Formula & Space group & Functional & Result \\
\hline
ZnRh2Se4 & Fd-3m & DFT (r2SCAN) & unit-cell volume 1142 Å³; number of atoms in the cell 56 \\
LaB5C & P4mm & DFT (r2SCAN) & unit-cell volume 68.39 Å³; number of formula units Z 1; volume per atom 9.770 Å³ \\
ZnPbS2 & I-42d & optPBE-vdW & unit-cell volume 393.9 Å³; number of atoms in the cell 16 \\
Ge2As2S5 & P-3m1 & rVV10 & unit-cell volume (9 atoms) 189.5 Å³ \\
ReW7 & P-4m2 & DFT (r2SCAN) & unit-cell volume (8 atoms) 128.3 Å³ \\
SnNb & R-3m & optPBE-vdW & unit-cell volume (hexagonal axes) 123.4 Å³; number of atoms in the cell 6 \\
AgTi6Te2 & P-62m & SG4 & unit-cell volume (Z = 1) 160.9 Å³ \\
CuNi2Zr3 & P4/mmm & SevenNet-0 (machine-learned potential) & unit-cell volume (Z = 1) 100.8 Å³ \\
V2Ta2CN & P3m1 & DFT (r2SCAN) & unit-cell volume 73.08 Å³; number of atoms in the cell 6; volume per atom 12.18 Å³ \\
CoFeAs & Pnma & DFT (PBE) & unit-cell volume 148.2 Å³; number of formula units Z 4 \\
Ru2Al3Ga & C2 & TM & unit-cell volume 164.5 Å³; number of atoms in the cell 12; volume per atom 13.70 Å³ \\
27R-carborundum & R3m & DFT (r2SCAN) & unit-cell volume (hexagonal axes, Z = 27) 557.8 Å³ \\
vacancy-ordered double perovskite caesium hexachloroplumbate(IV) & - & PET-OMAD-S (machine-learned potential) & unit-cell volume 1135 Å³; number of formula units Z 4 \\
In3AlP2Sb2 & Cm & DFT (PBEsol) & unit-cell volume (16 atoms) 451.9 Å³ \\
Ge8SSe7 & Pm & rev-vdW-DF2 & unit-cell volume 370.3 Å³; number of atoms in the cell 16 \\
scandium disilicide (ScSi2) & Cmcm & r²SCAN+SOC & unit-cell volume 201.8 Å³; number of formula units Z 4; volume per atom 16.82 Å³ \\
Co2Cr2VNb3 & Cmcm & r²SCAN+rVV10 & unit-cell volume 435.3 Å³; number of atoms in the cell 32 \\
Ta4W3Al & Pmmm & DFT (r2SCAN) & unit-cell volume 134.5 Å³; number of atoms in the cell 8; volume per atom 16.81 Å³ \\
PuK2RbBr6 & P21/c & r²SCAN+U & unit-cell volume 771.2 Å³; number of formula units Z 2; volume per atom 38.56 Å³ \\
thallium cadmium triiodide (TlCdI3) & Pnma & DFT (PBE) & unit-cell volume 793.4 Å³; number of formula units Z 4; volume per atom 39.67 Å³ \\
K2TlCl3 & Cmmm & r²SCAN+rVV10 & unit-cell volume 317.8 Å³; number of atoms in the cell 12 \\
CuAuSr2 & Amm2 & DFT (PBEsol) & unit-cell volume (8 atoms) 222.0 Å³ \\
Mg2ZnN2 & C2/m & r²SCAN+rVV10 & unit-cell volume 263.0 Å³; number of atoms in the cell 20; volume per atom 13.15 Å³ \\
SiC3 & Imm2 & DFT (PBEsol) & unit-cell volume (16 atoms) 128.8 Å³ \\